Formula & Space group & Method & Bare intraband plasma frequency ħω_p [eV] & Lowest principal unscreened plasma frequency [eV] & Lowest plasmon energy ħω_pl [eV] & Fraction of incident sunlight absorbed by an opaque specimen [%] & Visible light transmittance of a 10 nm film [%] & Bandwidth of hyperbolic dispersion [eV] \\
\hline
Hf3Mo2Ga3 & P63/mcm, no. 193 & DFT-r2SCAN & 2.43 & 2.21 & 18.75 & 45 & 20 & 0.00 \\